Computed values

Q: What does HSE06 give for Rb3BAs2 (C2/c)?
A: The unit-cell volume is 847.5 Å³ and the number of formula units Z is 4.

Q: What does PET-OMat-S (machine-learned potential) give for Fe2Pt3Pd3 (P4mm, No. 99)?
A: The unit-cell volume (Z = 1) is 118.3 Å³ and the volume per atom is 14.78 Å³.

Q: What does LDA give for Cu3Au-type PdCu3?
A: The unit-cell volume (4 atoms) is 47.04 Å³.

Task: estimate the r2SCAN result for La2Al4H (P-4m2, No. 115).
Answer: unit cell volume (7 atoms) 146.1 Å³ and volume per atom 20.87 Å³